DFT results

Compound & Symmetry & Functional & Result \\
\hline
AgBAs2S5 & P2, monoclinic & r2SCAN & unit cell volume 224.7 Å³; number of formula units Z 1; volume per atom 24.97 Å³ \\
MnFe5Al6 & P4/mmm, tetragonal & PBEsol & unit cell volume (12 atoms) 141.6 Å³; volume per atom 11.80 Å³ \\
o-HfO2 & Pca21, orthorhombic & PET-OMAD-S (machine-learned potential) & unit cell volume 131.1 Å³; number of formula units Z 4 \\
YThBi4 & P4mm, tetragonal & r2SCAN+rVV10 & unit cell volume 186.0 Å³; number of formula units Z 1 \\
HfNb6P4 & P-6m2 & vdW-DF3-opt1 & unit cell volume (Z = 1) 177.4 Å³ \\
Mn3Ni20P6 & Fm-3m & PBE & unit cell volume (116 atoms) 1342 Å³ \\
ZnPbHg2SeTe3 & Pmm2, orthorhombic & HSE06 & unit cell volume (8 atoms) 276.0 Å³; volume per atom 34.49 Å³ \\
Rb3YBr6 & R-3, rhombohedral & HSE06 & unit cell volume (hexagonal axes, Z = 3) 1268 Å³ \\
LiMnOs3 & P-1, triclinic & r2SCAN & unit cell volume 580.4 Å³; number of formula units Z 8 \\
Cd4SSe3 & R3m & PET-MAD-S 1.6 (machine-learned potential) & unit cell volume (hexagonal axes) 670.4 Å³; number of formula units Z 3 \\
MgAl2O4 spinel & Fd-3m, cubic & r2SCAN0 & unit cell volume 518.0 Å³; number of formula units Z 8 \\
Ni5PbGe & P4/mmm, tetragonal & HSEsol & unit cell volume (Z = 1) 89.05 Å³ \\